crystal	symmetry	method	manganese 3d density of states at the Fermi energy per eV per manganese atom	nickel 3d density of states at the Fermi energy per eV per nickel atom	arsenic 4s density of states at the Fermi energy per eV per arsenic atom	arsenic 4p density of states at the Fermi energy per eV per arsenic atom
hexagonal MnNiAs	P-62m	DFT (r2SCAN)	0.31	0.45	0.024	0.23